First-principles data

formula, space group, case, method, remark, result
CrPt₂Au, "P4/mmm, tetragonal", -, DFT (r2SCAN), -, N_3d(EF) of Cr in states/(eV·Cr atom) 0.90; N_5d(EF) of Pt in states/(eV·Pt atom) 0.47; N_5d(EF) of Au in states/(eV·Au atom) 0.12
NiGaTe, "R3̄m, rhombohedral", -, r²SCAN+rVV10, -, Te 5s-band center vs. EF (occupied states) -11.61 eV; 5p orbital population per Te atom (occupied states) 4.1; Te 5p-band center vs. EF (occupied states) -3.52 eV
CaMgSi₂O₆ (calcium magnesium metasilicate), "C2/c, monoclinic", electron transport, r²SCAN + spin-orbit coupling, -, thermoelectric power (TEP) at 600 K with doping of 1e+18 per cubic centimetre -490 μV/K; thermoelectric power (TEP) at 600 K with doping of 1e+19 per cubic centimetre -295 μV/K; thermoelectric power (TEP) at 600 K with doping of 1e+20 per cubic centimetre -122 μV/K
ZnTi4N3, P63/mmc, -, DFT (r2SCAN), -, 3d orbital population per Zn atom (occupied states) 9.9; Zn 3d-band center vs. EF (occupied states) -6.88 eV; 3d orbital population per Ti atom (occupied states) 2.6; Ti 3d-band center vs. EF (occupied states) -3.06 eV; 2p orbital population per N atom (occupied states) 4.2; N 2p-band center vs. EF (occupied states) -5.50 eV
MgSb₄Se₇, "C2/m, monoclinic", -, r²SCAN+rVV10, -, E above hull 13 meV per atom; cohesive energy (E_coh) 3.13 eV per atom; crystallographic density Dx 5.48 g/cc; formation energy per atom including spin-orbit coupling -0.466 eV per atom
Co₉InSn₂, "P3̄m1, trigonal", -, MACE-MPA-0 (machine-learned potential), without LO-TO splitting, highest-frequency Γ mode without LO–TO splitting 219 cm⁻¹
BiThNSe2, P4/nmm, -, hybrid DFT (HSE06), -, calculated bandgap energy 0.75 eV
Cu11V6O26, P-1, -, DFT (r2SCAN), -, electron effective mass me* at 34° from c 21 m0; electron effective mass at 30° from the normal to the bc plane 30 m0
K2Sn(NH2)6, R-3, "(11-20) surface, ending in H over H, H, N, H, H, 2 N and H, from the bulk band edges", hybrid DFT (HSE06), -, valence band maximum below the vacuum level 5.38 eV
ScPtAl₄, "Cmcm, orthorhombic", -, DFT (r2SCAN), -, 3d orbital population per Sc atom (occupied states) 1.9; Sc 3d-band center vs. EF (occupied states) -1.99 eV; 5d orbital population per Pt atom (occupied states) 9.0; Pt 5d-band center vs. EF (occupied states) -4.87 eV; 3p orbital population per Al atom (occupied states) 2.2; Al 3p-band center vs. EF (occupied states) -3.81 eV
Pd3AgB, Amm2, -, DFT (r2SCAN), -, N_4d(EF) of Pd in states/(eV·Pd atom) 0.23; N_4d(EF) of Ag in states/(eV·Ag atom) 0.064; N_2p(EF) of B in states/(eV·B atom) 0.31
Sr2Pd7ZnP3, I-4m2, -, DFT (r2SCAN), -, "plasma energy ħω_p 3.20 eV; Fermi-surface rms average of vF 4.21 ×10⁵ m/s; ρ0 × λ 21.8 ×10⁻¹⁶ Ω m²; lowest free-carrier plasma energy 1.01 eV; ωp,max 3.86 eV; resistivity scaling figure of merit ρλ for the best axis 15.1 ×10⁻¹⁶ Ω m²"